Computed values

Ge2As2Te5 (P-3m1) / r2SCAN+rVV10 / volume of the unit cell (9 atoms) 247.0 Å³ / volume per atom 27.45 Å³
LaNa<sub>2</sub>KI<sub>6</sub> (R3) / SevenNet-l3i5+D3(BJ) (machine-learned potential) / volume of the unit cell (hexagonal axes, 30 atoms) 1240 Å³
spinel CdCr2S4 (Fd-3m) / SCAN / volume of the unit cell (Z = 8) 1082 Å³
In3AlP4 (Cm) / PET-OMat-S (machine-learned potential) / volume of the unit cell 398.3 Å³ / number of formula units Z 2 / volume per atom 24.90 Å³
IrB (Pnma) / MACE-MPA-0 (machine-learned potential) / volume of the unit cell 89.07 Å³ / number of formula units Z 4 / volume per atom 11.13 Å³
Ca2SrPBi (P4/mmm) / GGA-PBE / volume of the unit cell (Z = 1) 163.2 Å³ / volume per atom 32.63 Å³
Sn<sub>3</sub>Zn<sub>2</sub>Te<sub>5</sub> (R3m) / r2SCAN+rVV10 / volume of the unit cell (hexagonal axes, 30 atoms) 932.4 Å³
Co<sub>4</sub>Cu<sub>3</sub>YO<sub>12</sub> (Im-3) / r2SCAN+U / volume of the unit cell 356.4 Å³ / number of formula units Z 2
Pt<sub>3</sub>Ti (I4/mmm) / r2SCAN meta-GGA / volume of the unit cell 120.9 Å³ / number of formula units Z 2
Mg3Pd5 (Cmmm) / r2SCAN meta-GGA / volume of the unit cell (Z = 2) 246.2 Å³
Ga<sub>2</sub>PdS<sub>4</sub> (I4/m) / r2SCAN meta-GGA / volume of the unit cell (14 atoms) 296.4 Å³ / volume per atom 21.17 Å³
Ti2CO2 (C2/c) / r2SCAN+rVV10 / volume of the unit cell 212.0 Å³ / number of formula units Z 4 / volume per atom 10.60 Å³
Hg<sub>4</sub>SSe<sub>2</sub>Te (Cm) / Stillinger-Weber (force field) / volume of the unit cell (16 atoms) 457.7 Å³ / volume per atom 28.61 Å³
FeMn<sub>2</sub>Ge<sub>3</sub> (Cmmm) / r2SCAN meta-GGA / volume of the unit cell 178.4 Å³ / number of formula units Z 2 / volume per atom 14.87 Å³
CuHg3 (Pm-3m) / GGA-PBEsol / volume of the unit cell 76.72 Å³ / number of formula units Z 1 / volume per atom 19.18 Å³
CoRh7 (Fm-3m) / TM (remark: not the ground state) / volume of the unit cell (32 atoms) 431.4 Å³
face-centered cubic hafnium / r2SCAN meta-GGA / volume of the unit cell 89.17 Å³ / number of atoms in the cell 4
Sb<sub>2</sub>S<sub>2</sub>Se (R-3m) / HSE06+D3 / volume of the unit cell (hexagonal axes, 15 atoms) 380.1 Å³
In<sub>3</sub>Co<sub>2</sub>Hf<sub>3</sub> (P-62m) / r2SCAN meta-GGA / volume of the unit cell 146.6 Å³ / number of formula units Z 1
C<sub>12</sub>H<sub>19</sub>N<sub>3</sub>O<sub>5</sub> (C2) / r2SCAN+rVV10 / volume of the unit cell 1307 Å³ / number of atoms in the cell 156
Al<sub>2</sub>GaNiAg<sub>2</sub>Ti<sub>3</sub> (Amm2) / r2SCAN+rVV10 / volume of the unit cell (Z = 2) 277.2 Å³ / volume per atom 15.40 Å³
Cs2PbGeCl6 (P4/mmm) / PET-OMat-S (machine-learned potential) / volume of the unit cell (10 atoms) 343.3 Å³ / volume per atom 34.33 Å³
HgNa<sub>2</sub>Se<sub>2</sub> (P3m1) / r2SCAN+rVV10 / volume of the unit cell 123.2 Å³ / number of formula units Z 1 / volume per atom 24.64 Å³
BePb<sub>26</sub>S<sub>27</sub> (I4/mmm) / r2SCAN+rVV10 / volume of the unit cell (108 atoms) 2794 Å³
Ba2BiAlTe5 (Pnma) / r2SCAN meta-GGA / volume of the unit cell 1355 Å³ / number of atoms in the cell 36 / volume per atom 37.63 Å³
Bi<sub>2</sub>Ca (Cmcm) / r2SCAN meta-GGA / volume of the unit cell 374.3 Å³ / number of formula units Z 4
Al<sub>3</sub>GaZr<sub>2</sub> (R-3m) / r2SCAN meta-GGA / volume of the unit cell (hexagonal axes) 312.3 Å³ / number of formula units Z 3 / volume per atom 17.35 Å³
C<sub>8</sub>H<sub>6</sub>F<sub>3</sub>N<sub>5</sub>O<sub>2</sub> (P-1) / r2SCAN+rVV10 / volume of the unit cell 483.8 Å³ / number of formula units Z 2 / volume per atom 10.08 Å³
cubic BaTiO3 (Pm-3m) / PBEsol+U / volume of the unit cell 63.87 Å³ / number of formula units Z 1 / volume per atom 12.77 Å³
brucite (MgH<sub>2</sub>O<sub>2</sub>) / r2SCAN+D3(BJ) / volume of the unit cell 38.51 Å³ / number of atoms in the cell 5 / volume per atom 7.701 Å³
ordered Ge<sub>0.75</sub>Si<sub>0.25</sub>O<sub>2</sub> (P2/m) / GGA-PBE / volume of the unit cell 112.9 Å³ / number of atoms in the cell 12
Na3Hg2In3Te8 (P-4) / HSE06 hybrid DFT / volume of the unit cell 602.0 Å³ / number of atoms in the cell 16